Simulation summary

CaMg2MoN4 in No. 31 was studied in r2SCAN, where its enthalpy of formation equals -1.07 eV per atom.